Computed values

r2SCAN predicts that SrTaIr (space group No. 129) has an energy above hull of 18 meV/atom, a cohesive energy of 6.06 eV/atom, a states at Fermi level of 0.61 per eV per atom, an unenhanced Sommerfeld coefficient of 4.32 mJ/(mol K²), a density of 9.93 g/cm³ and a formation energy with spin-orbit coupling of -0.441 eV/atom.

r²SCAN+U+rVV10 gives FeTa2F12 (space group P-1) a vibrational entropy (50 K) of 48 J/(mol K), a vibrational entropy (100 K) of 132 J/(mol K), a vibrational entropy (200 K) of 280 J/(mol K), a vibrational entropy (298 K) of 394 J/(mol K), a vibrational entropy (600 K) of 627 J/(mol K) and a vibrational entropy (1000 K) of 810 J/(mol K).

r2SCAN predicts that La₄RuSn (space group No. 15) has an energy above hull of 69 meV/atom, a cohesive energy of 4.71 eV/atom, a states at Fermi level of 0.78 per eV per atom, an unenhanced Sommerfeld coefficient of 10.98 mJ/(mol K²), a density of 6.77 g/cm³ and a formation energy with spin-orbit coupling of -0.498 eV/atom.

r²SCAN+U gives LiCoPO4 (space group C2/c) a vibrational entropy (50 K) of 3.5 J/(mol K), a vibrational entropy (100 K) of 21.0 J/(mol K), a vibrational entropy (200 K) of 67.2 J/(mol K), a vibrational entropy (298 K) of 108.5 J/(mol K), a vibrational entropy (600 K) of 204.4 J/(mol K) and a vibrational entropy (1000 K) of 286.3 J/(mol K).